DFT results

spinel Fe2CoO4, temperature: 300 by r²SCAN+U (remark: without scattering by spins) → largest principal value of the r2SCAN+U BTE lattice thermal conductivity tensor at 300 K 22.31 W/m·K, orientation-averaged κph at 300 K with all elements monoisotopic (Boltzmann transport, r2SCAN with a Hubbard U correction) 22.46 W/m·K, a-axis lattice thermal conductivity κ_lat at 300 K (r2SCAN+U, phonon BTE) 22.31 W/m·K, r2SCAN+U phonon thermal conductivity in the b direction at 300 K from the Boltzmann transport equation 22.31 W/m·K, κph ∥ c (300 K, BTE, r2SCAN with Hubbard U) 22.31 W/m·K [lab value: thermal conductivity = 6.28 W/(m K) (inverse spinel, 298 K, approximate)]